Simulation summary

DFT-HSE06 gives RbAgCl2 (Cmcm, orthorhombic) a calculated lowest direct bandgap of 3.72 eV and a calculated band gap in the presence of spin-orbit coupling of 3.58 eV. DFT-r2SCAN predicts that SrAu2O2 (I41/amd) has a calculated lowest direct bandgap of 1.82 eV and a calculated band gap in the presence of spin-orbit coupling of 1.36 eV. DFT-HSE06 gives Ag2BiCl5 (C2/c, monoclinic) a calculated lowest direct bandgap of 3.35 eV, a calculated band gap in the presence of spin-orbit coupling of 2.47 eV and a calculated min. direct gap (incl. SOC) of 2.59 eV. DFT-HSE06 gives Ra4ScWReO12 (R3m, rhombohedral) a calculated lowest direct bandgap of 3.31 eV, a calculated band gap in the presence of spin-orbit coupling of 3.11 eV and a calculated min. direct gap (incl. SOC) of 3.25 eV. HSE06+D3 predicts that Rb2PbO3 (Cmc21) has a calculated lowest direct bandgap of 2.92 eV, a mass per unit volume of 6.05 g cm⁻³ and an energy relative to competing phases of -41 meV atom⁻¹. In the lab, Rb2PbO3 (Pnma) shows a density of 5.69 g/cm³ (directly measured, not X-ray density). DFT-HSE06 gives SrBiCuS3 (Pnma, orthorhombic) a calculated lowest direct bandgap of 1.95 eV, a calculated band gap in the presence of spin-orbit coupling of 1.39 eV and a calculated min. direct gap (incl. SOC) of 1.39 eV. DFT-HSE06 gives Bi2VSe4 (C2/m, monoclinic) a calculated lowest direct bandgap of 1.32 eV. DFT-HSE06 gives SrBiF5 (C2/c, monoclinic) a calculated lowest direct bandgap of 6.01 eV, a calculated band gap in the presence of spin-orbit coupling of 5.15 eV and a calculated min. direct gap (incl. SOC) of 5.15 eV.